Computed values

We ran DFT (r2SCAN) on CrVO4-type TlPO4 and found that its rms displacement along one axis at 298 K (Tl) is 0.093 Å, its rms displacement along one axis at 298 K (P) is 0.078 Å and its rms displacement along one axis at 298 K (O) is 0.107 Å.
We ran r2SCAN+U on Ni6O7 in P-1 and found that its rms displacement along one axis at 298 K (Ni) is 0.061 Å and its rms displacement along one axis at 298 K (O) is 0.070 Å.
When PdGaCrO6 in P42nm is calculated with DFT (r2SCAN), the rms displacement along one axis at 298 K (Pd) is 0.048 Å, the rms displacement along one axis at 298 K (Ga) is 0.062 Å, the rms displacement along one axis at 298 K (Cr) is 0.058 Å and the rms displacement along one axis at 298 K (O) is 0.069 Å.
We ran r2SCAN+U+rVV10 on Fr3V2Br9 in P63/mmc and found that its rms displacement along one axis at 298 K (Fr) is 0.161 Å, its rms displacement along one axis at 298 K (V) is 0.133 Å and its rms displacement along one axis at 298 K (Br) is 0.152 Å.
We ran DFT (r2SCAN) on Sc6Rh7Al16 in Fm-3m and found that its rms displacement along one axis at 298 K (Sc) is 0.087 Å, its rms displacement along one axis at 298 K (Rh) is 0.076 Å and its rms displacement along one axis at 298 K (Al) is 0.076 Å.
When PtCu3 in Pm-3m is calculated with DFT (r2SCAN), the rms displacement along one axis at 298 K (Pt) is 0.070 Å and the rms displacement along one axis at 298 K (Cu) is 0.081 Å.
When NiFeSe4 in P21/c is calculated with DFT (r2SCAN), the rms displacement along one axis at 298 K (Ni) is 0.077 Å, the rms displacement along one axis at 298 K (Fe) is 0.062 Å and the rms displacement along one axis at 298 K (Se) is 0.066 Å.
When Ho2SiO5 in P21/c is calculated with DFT (r2SCAN), the rms displacement along one axis at 298 K (Ho) is 0.065 Å, the rms displacement along one axis at 298 K (Si) is 0.060 Å and the rms displacement along one axis at 298 K (O) is 0.082 Å.